The (001) surface plane of Hf<sub>2</sub>CuSi<sub>2</sub> (No. 12) was studied in the study of adsorption in the RPA (on RPBE's orbitals and structures), where its energy of CO on one atom less that at its best other site, in the RPA equals -0.36 eV.